Calculated properties

amorphous Ge9Si29As27Se35 (at.%) / r2SCAN+rVV10 (remark: a learned potential made the glass; this method failed its lab check; its conductivities tend to be low) / Allen–Feldman thermal conductivity κAF at T = 600 K 0.188 W m-1 K-1
amorphous ZnO–Ga2O3–In2O3 (70.1 mol% ZnO, 14.9 mol% Ga2O3, 14.9 mol% In2O3) / r2SCAN+rVV10 (remark: a learned potential made the glass; this method failed its lab check; its conductivities tend to be low) / Allen–Feldman thermal conductivity κAF at T = 600 K 0.836 W m-1 K-1
amorphous (SnO2)0.335(ZnO)0.324(MgO)0.259(Ga2O3)0.081 / r2SCAN+rVV10 (remark: a learned potential made the glass; this method failed its lab check; its conductivities tend to be low) / Allen–Feldman thermal conductivity κAF at T = 600 K 0.964 W m-1 K-1
amorphous C42H29Si29 (mass density 2.321 g cm⁻³) / r2SCAN+rVV10 (remark: a learned potential made the glass; this method failed its lab check; its conductivities tend to be low) / Allen–Feldman thermal conductivity κAF at T = 600 K 1.16 W m-1 K-1
amorphous Ge22As31Te47 (at.%) / r2SCAN+rVV10 (remark: a learned potential made the glass; this method failed its lab check; its conductivities tend to be low) / Allen–Feldman thermal conductivity κAF at T = 600 K 0.140 W m-1 K-1
amorphous SnO2–ZnO (63 mol% SnO2, 37 mol% ZnO) / r2SCAN+rVV10 (remark: a learned potential made the glass; this method failed its lab check; its conductivities tend to be low) / Allen–Feldman thermal conductivity κAF at T = 600 K 0.915 W m-1 K-1
amorphous HfO2–ZrO2 (62 mol% HfO2, 38 mol% ZrO2) / r2SCAN+rVV10 (remark: a learned potential made the glass; this method failed its lab check; its conductivities tend to be low) / Allen–Feldman thermal conductivity κAF at T = 100 K 0.426 W m-1 K-1 / Allen–Feldman thermal conductivity κAF at T = 150 K 0.600 W m-1 K-1 / Allen–Feldman thermal conductivity κAF at T = 200 K 0.731 W m-1 K-1 / Allen–Feldman thermal conductivity κAF at T = 250 K 0.826 W m-1 K-1 / Allen–Feldman thermal conductivity κAF at T = 400 K 0.979 W m-1 K-1 / Allen–Feldman thermal conductivity κAF at T = 500 K 1.03 W m-1 K-1
amorphous Ge41As25Se34 / r2SCAN+rVV10 (remark: a learned potential made the glass; this method failed its lab check; its conductivities tend to be low) / Allen–Feldman thermal conductivity κAF at T = 100 K 0.181 W m-1 K-1 / Allen–Feldman thermal conductivity κAF at T = 150 K 0.196 W m-1 K-1 / Allen–Feldman thermal conductivity κAF at T = 200 K 0.202 W m-1 K-1 / Allen–Feldman thermal conductivity κAF at T = 250 K 0.205 W m-1 K-1 / Allen–Feldman thermal conductivity κAF at T = 400 K 0.208 W m-1 K-1 / Allen–Feldman thermal conductivity κAF at T = 500 K 0.209 W m-1 K-1
amorphous H31B27C23N19 (mass density 2.721 g cm⁻³) / r2SCAN+rVV10 (remark: a learned potential made the glass; the glass is under strong stress; this method failed its lab check; its conductivities tend to be low) / Allen–Feldman thermal conductivity κAF at T = 100 K 0.439 W m-1 K-1 / Allen–Feldman thermal conductivity κAF at T = 150 K 0.809 W m-1 K-1 / Allen–Feldman thermal conductivity κAF at T = 200 K 1.16 W m-1 K-1 / Allen–Feldman thermal conductivity κAF at T = 250 K 1.47 W m-1 K-1 / Allen–Feldman thermal conductivity κAF at T = 400 K 2.11 W m-1 K-1 / Allen–Feldman thermal conductivity κAF at T = 500 K 2.37 W m-1 K-1
amorphous Si0.94B0.06O0.25N1.15 / r2SCAN+rVV10 (remark: a learned potential made the glass; this method failed its lab check; its conductivities tend to be low) / Allen–Feldman thermal conductivity κAF at T = 600 K 1.74 W m-1 K-1
amorphous Sb35Se65 (at.%) / r2SCAN+rVV10 (remark: this method failed its lab check; its conductivities tend to be low) / Allen–Feldman thermal conductivity κAF at T = 600 K 0.170 W m-1 K-1
amorphous In20Ge49Se31 (at.%) / r2SCAN+rVV10 (remark: a learned potential made the glass; this method failed its lab check; its conductivities tend to be low) / Allen–Feldman thermal conductivity κAF at T = 100 K 0.211 W m-1 K-1 / Allen–Feldman thermal conductivity κAF at T = 150 K 0.230 W m-1 K-1 / Allen–Feldman thermal conductivity κAF at T = 200 K 0.238 W m-1 K-1 / Allen–Feldman thermal conductivity κAF at T = 250 K 0.242 W m-1 K-1 / Allen–Feldman thermal conductivity κAF at T = 400 K 0.246 W m-1 K-1 / Allen–Feldman thermal conductivity κAF at T = 500 K 0.247 W m-1 K-1
amorphous Hf59Si30Al11 oxide / r2SCAN+rVV10 (remark: a learned potential made the glass; this method failed its lab check; its conductivities tend to be low) / Allen–Feldman thermal conductivity κAF at T = 100 K 0.328 W m-1 K-1 / Allen–Feldman thermal conductivity κAF at T = 150 K 0.450 W m-1 K-1 / Allen–Feldman thermal conductivity κAF at T = 200 K 0.542 W m-1 K-1 / Allen–Feldman thermal conductivity κAF at T = 250 K 0.611 W m-1 K-1 / Allen–Feldman thermal conductivity κAF at T = 400 K 0.730 W m-1 K-1 / Allen–Feldman thermal conductivity κAF at T = 500 K 0.770 W m-1 K-1
amorphous Hf0.55Al0.45O0.71N0.71 / r2SCAN+rVV10 (remark: a learned potential made the glass; this method failed its lab check; its conductivities tend to be low) / Allen–Feldman thermal conductivity κAF at T = 100 K 0.346 W m-1 K-1 / Allen–Feldman thermal conductivity κAF at T = 150 K 0.497 W m-1 K-1 / Allen–Feldman thermal conductivity κAF at T = 200 K 0.622 W m-1 K-1 / Allen–Feldman thermal conductivity κAF at T = 250 K 0.718 W m-1 K-1 / Allen–Feldman thermal conductivity κAF at T = 400 K 0.885 W m-1 K-1 / Allen–Feldman thermal conductivity κAF at T = 500 K 0.941 W m-1 K-1
amorphous Ge24Sb43Te7Se26 (at.%) / r2SCAN+rVV10 (remark: a learned potential made the glass; this method failed its lab check; its conductivities tend to be low) / Allen–Feldman thermal conductivity κAF at T = 100 K 0.151 W m-1 K-1 / Allen–Feldman thermal conductivity κAF at T = 150 K 0.158 W m-1 K-1 / Allen–Feldman thermal conductivity κAF at T = 200 K 0.160 W m-1 K-1 / Allen–Feldman thermal conductivity κAF at T = 250 K 0.162 W m-1 K-1 / Allen–Feldman thermal conductivity κAF at T = 400 K 0.163 W m-1 K-1 / Allen–Feldman thermal conductivity κAF at T = 500 K 0.164 W m-1 K-1
amorphous C51H49 (mass density 1.626 g cm⁻³) / r2SCAN+rVV10 (remark: a learned potential made the glass; this method failed its lab check; its conductivities tend to be low) / Allen–Feldman thermal conductivity κAF at T = 100 K 0.365 W m-1 K-1 / Allen–Feldman thermal conductivity κAF at T = 150 K 0.522 W m-1 K-1 / Allen–Feldman thermal conductivity κAF at T = 200 K 0.645 W m-1 K-1 / Allen–Feldman thermal conductivity κAF at T = 250 K 0.744 W m-1 K-1 / Allen–Feldman thermal conductivity κAF at T = 400 K 0.950 W m-1 K-1 / Allen–Feldman thermal conductivity κAF at T = 500 K 1.04 W m-1 K-1
amorphous (Nb2O5)0.259(TiO2)0.519(Ta2O5)0.222 / r2SCAN+rVV10 (remark: a learned potential made the glass; this method failed its lab check; its conductivities tend to be low) / Allen–Feldman thermal conductivity κAF at T = 100 K 0.408 W m-1 K-1 / Allen–Feldman thermal conductivity κAF at T = 150 K 0.569 W m-1 K-1 / Allen–Feldman thermal conductivity κAF at T = 200 K 0.685 W m-1 K-1 / Allen–Feldman thermal conductivity κAF at T = 250 K 0.768 W m-1 K-1 / Allen–Feldman thermal conductivity κAF at T = 400 K 0.908 W m-1 K-1 / Allen–Feldman thermal conductivity κAF at T = 500 K 0.954 W m-1 K-1
amorphous Ge24As7Te29Se40 (at.%) / r2SCAN+rVV10 (remark: a learned potential made the glass; this method failed its lab check; its conductivities tend to be low) / Allen–Feldman thermal conductivity κAF at T = 100 K 0.118 W m-1 K-1 / Allen–Feldman thermal conductivity κAF at T = 150 K 0.124 W m-1 K-1 / Allen–Feldman thermal conductivity κAF at T = 200 K 0.126 W m-1 K-1 / Allen–Feldman thermal conductivity κAF at T = 250 K 0.127 W m-1 K-1 / Allen–Feldman thermal conductivity κAF at T = 400 K 0.129 W m-1 K-1 / Allen–Feldman thermal conductivity κAF at T = 500 K 0.129 W m-1 K-1
glassy Si-La-O-N (cation ratio Si:La = 78:22, N/(N+O) = 0.35) / r2SCAN+rVV10 (remark: a learned potential made the glass; this method failed its lab check; its conductivities tend to be low) / Allen–Feldman thermal conductivity κAF at T = 100 K 0.351 W m-1 K-1 / Allen–Feldman thermal conductivity κAF at T = 150 K 0.508 W m-1 K-1 / Allen–Feldman thermal conductivity κAF at T = 200 K 0.623 W m-1 K-1 / Allen–Feldman thermal conductivity κAF at T = 250 K 0.709 W m-1 K-1 / Allen–Feldman thermal conductivity κAF at T = 400 K 0.861 W m-1 K-1 / Allen–Feldman thermal conductivity κAF at T = 500 K 0.915 W m-1 K-1
amorphous Ge17Se55S28 (at.%) / r2SCAN+rVV10 (remark: a learned potential made the glass; this method failed its lab check; its conductivities tend to be low) / Allen–Feldman thermal conductivity κAF at T = 100 K 0.116 W m-1 K-1 / Allen–Feldman thermal conductivity κAF at T = 150 K 0.122 W m-1 K-1 / Allen–Feldman thermal conductivity κAF at T = 200 K 0.125 W m-1 K-1 / Allen–Feldman thermal conductivity κAF at T = 250 K 0.126 W m-1 K-1 / Allen–Feldman thermal conductivity κAF at T = 400 K 0.128 W m-1 K-1 / Allen–Feldman thermal conductivity κAF at T = 500 K 0.129 W m-1 K-1
amorphous Ge39Te7Se54 (at.%) / r2SCAN+rVV10 (remark: a learned potential made the glass; this method failed its lab check; its conductivities tend to be low) / Allen–Feldman thermal conductivity κAF at T = 100 K 0.140 W m-1 K-1 / Allen–Feldman thermal conductivity κAF at T = 150 K 0.149 W m-1 K-1 / Allen–Feldman thermal conductivity κAF at T = 200 K 0.153 W m-1 K-1 / Allen–Feldman thermal conductivity κAF at T = 250 K 0.156 W m-1 K-1 / Allen–Feldman thermal conductivity κAF at T = 400 K 0.158 W m-1 K-1 / Allen–Feldman thermal conductivity κAF at T = 500 K 0.159 W m-1 K-1
amorphous (Al2O3)0.449(SiO2)0.551 / r2SCAN+rVV10 (remark: a learned potential made the glass; this method failed its lab check; its conductivities tend to be low) / Allen–Feldman thermal conductivity κAF at T = 600 K 1.36 W m-1 K-1
amorphous Si54Mg40B6 oxide / r2SCAN+rVV10 (remark: a learned potential made the glass; this method failed its lab check; its conductivities tend to be low) / Allen–Feldman thermal conductivity κAF at T = 100 K 0.469 W m-1 K-1 / Allen–Feldman thermal conductivity κAF at T = 150 K 0.669 W m-1 K-1 / Allen–Feldman thermal conductivity κAF at T = 200 K 0.806 W m-1 K-1 / Allen–Feldman thermal conductivity κAF at T = 250 K 0.900 W m-1 K-1 / Allen–Feldman thermal conductivity κAF at T = 400 K 1.06 W m-1 K-1 / Allen–Feldman thermal conductivity κAF at T = 500 K 1.11 W m-1 K-1
amorphous Ge12Si15Te38Se35 (at.%) / r2SCAN+rVV10 (remark: a learned potential made the glass; this method failed its lab check; its conductivities tend to be low) / Allen–Feldman thermal conductivity κAF at T = 600 K 0.127 W m-1 K-1